{"compound": "zinc-blende aluminium nitride", "method": "PET-OMat-S+D3(BJ) (machine-learned potential)", "unit cell volume [Å³]": 83.50, "number of atoms in the cell": 8}
{"compound": "rock-salt lead(II) selenide", "method": "DFT-PBEsol", "volume of the unit cell [Å³]": 227.2, "number of formula units Z": 4}
{"compound": "LaCuAl4Ge2", "space_group": "R-3m", "method": "MACE-MPA-0 (machine-learned potential)", "volume of the unit cell (hexagonal axes, 24 atoms) [Å³]": 484.3}
{"compound": "C6Cs2CuFeN6", "space_group": "Fm-3m", "method": "r2SCAN+rVV10", "volume of the conventional unit cell [Å³]": 1072, "number of formula units Z": 4, "volume per atom [Å³]": 16.75}
{"compound": "TiRhNiCu intermetallic", "space_group": "Pmmm", "method": "DFT-PBEsol", "volume of the conventional unit cell [Å³]": 49.68, "number of atoms in the cell": 4, "volume per atom [Å³]": 12.42}
{"compound": "GeO4Ru", "space_group": "Cmmm", "method": "SevenNet-l3i5 (machine-learned potential)", "cell volume (12 atoms) [Å³]": 124.6, "volume per atom [Å³]": 10.38}
{"compound": "Al3As2CuTe2", "space_group": "P-4m2", "method": "DFT-HSE06", "unit cell volume (8 atoms) [Å³]": 201.3}
{"compound": "InAl2N3", "space_group": "Cc", "method": "DFT-PBEsol", "conventional cell volume (Z = 4) [Å³]": 286.0}
{"compound": "Co4FeRu3 intermetallic", "space_group": "Im-3m", "method": "DFT-HSE06", "volume of the unit cell (Z = 2) [Å³]": 207.9, "volume per atom [Å³]": 12.99}
{"compound": "C14 Be2Fe", "space_group": "P63/mmc", "method": "PET-OMat-S (machine-learned potential)", "unit cell volume [Å³]": 102.3, "number of formula units Z": 4}
{"compound": "B2LiNbO6", "space_group": "R-3", "method": "r2SCANh", "conventional cell volume (hexagonal axes) [Å³]": 293.1, "number of formula units Z": 3}
{"compound": "Heusler Ni2MnSn", "space_group": "Fm-3m", "method": "DFT-r2SCAN", "unit cell volume (16 atoms) [Å³]": 218.9, "volume per atom [Å³]": 13.68}
{"compound": "BaSc2Te4 (barium scandium telluride)", "space_group": "Pnma", "method": "r2SCAN+rVV10", "volume of the unit cell (Z = 4) [Å³]": 891.8}
{"compound": "Rb2InSbI6", "space_group": "R3", "method": "r2SCAN+rVV10", "volume of the conventional unit cell (hexagonal axes, Z = 3) [Å³]": 1354}
{"compound": "TaTi6", "space_group": "I4/mmm", "method": "PET-MAD-S 1.6 (machine-learned potential)", "unit cell volume (14 atoms) [Å³]": 243.3, "volume per atom [Å³]": 17.38}
{"compound": "La2Sb (lanthanum antimonide)", "space_group": "I4/mmm", "method": "DFT-PBE", "volume of the unit cell (Z = 4) [Å³]": 395.3, "volume per atom [Å³]": 32.94}